DFT results

Crystal  Space group  Theory  Result
NdScGe  I4/mmm  r2SCAN  ρλ along the worst axis 72.2 ×10⁻¹⁶ Ω m²; transport spin polarization P$_{t}$ 64 %
SrPdAl$_{6}$  P4/mmm  r2SCAN  ρλ along the worst axis 27.4 ×10⁻¹⁶ Ω m²
Sr$_{8}$AgSn$_{2}$  C2/m  r2SCAN  ρλ along the worst axis 149 ×10⁻¹⁶ Ω m²; transport spin polarization P$_{t}$ 12 %
SrZr$_{2}$N$_{3}$  Immm  r2SCAN  ρλ along the worst axis 32.2 ×10⁻¹⁶ Ω m²